{"compound": "HfGeTa2O8", "space_group": "Pmm2", "method": "rVV10", "unit-cell volume [Å³]": 143.0, "number of atoms in the cell": 12}
{"compound": "MoFe3", "space_group": "Fm-3m", "method": "DFT-PBEsol", "volume of the conventional unit cell (Z = 4) [Å³]": 190.1}